First-principles data

Mo3N [P6322] by DFT-HSE06 -> volume of the unit cell 102.9 Å³, number of atoms in the cell 8